Calculated properties

| formula | functional | interface distance d_int [Å] |
|---|---|---|
| BN(110) (zinc blende type)/Ni(001) interface | r²SCAN+rVV10 | 1.73 |
| B-ended aluminium diboride-structured AlB2(10−14)/TiAl(101) interface | r²SCAN+rVV10 | 1.38 |
| scheelite-structured SrMoO4(001)/Rh(001) interface | r²SCAN+rVV10 | 1.77 |
| Ti-ended orthorhombic perovskite-structured CaTiO3(010)/Mo(110) interface | r²SCAN+rVV10 | 1.65 |